## MgZnTe2 [Pmc21]
r²SCAN results
lowest zone-centre optic mode frequency (negative when imaginary): 39.75 cm-1
directionally averaged lattice thermal conductivity κL at 300 K: 10.07 W/(m·K)
isotropic average of the lattice thermal conductivity tensor at 300 K in the absence of isotopic disorder: 10.43 W/(m·K)

## hexagonal magnesium telluride (10-10) on tetragonal terbium oxytelluride (101)
r2SCAN+rVV10 results
work of separation: 0.833 J/m²
shortest nearest-neighbor distance across the interface: 1.97 Å
interfacial dipole shift: 2.78 eV

## In₀.₁₂₅Al₀.₆₂₅Ga₀.₂₅As/In₀.₁₈₇₅Al₀.₃₇₅Ga₀.₄₃₇₅As heterojunction (substrate: InP(001))
HSE06 + SOC results
conduction band discontinuity ΔEc (positive if higher in In₀.₁₈₇₅Al₀.₃₇₅Ga₀.₄₃₇₅As): -0.277 eV
valence band discontinuity ΔEv (positive if higher in In₀.₁₂₅Al₀.₆₂₅Ga₀.₂₅As): -0.0934 eV
theoretical band gap of In₀.₁₂₅Al₀.₆₂₅Ga₀.₂₅As: 1.58 eV
theoretical band gap of In₀.₁₈₇₅Al₀.₃₇₅Ga₀.₄₃₇₅As: 1.21 eV

## HfZr5P6 [C2/m]
r²SCAN results
stiffness matrix element C11: 250 GPa
stiffness matrix element C12: 73.5 GPa
stiffness matrix element C13: 106 GPa
stiffness matrix element C22: 251 GPa
stiffness matrix element C23: 106 GPa
stiffness matrix element C33: 217 GPa

## ordered RhGe₀.₅Si₀.₅ [No. 31]
r²SCAN results
Rh-4d N(EF) per eV per Rh atom: 0.50
Ge-4s N(EF) per eV per Ge atom: 0.035
Ge-4p N(EF) per eV per Ge atom: 0.20
Si-3p N(EF) per eV per Si atom: 0.18

## (1 1 0) Zr₂ZnIn surface [No. 47], 5.0 Å thick film
r²SCAN results
average nearest-neighbor distance: 2.888 Å
slab thickness between the outermost nuclei: 3.623 Å
shortest interatomic distance: 2.825 Å

## In₂MoO₄(TeO₃)₂ [No. 14], point defect Sn_In, lattice site 4e (0.18, 0.74, 0.13), growth environment where the defect forms most readily
r2SCAN+rVV10 with HSE06 band edges results
formation energy (EF = Eg/2): 0.18 eV

## Hf₂CrN [No. 166]
PBEsol results
lowest zone-centre optic mode frequency (negative when imaginary): 96.70 cm-1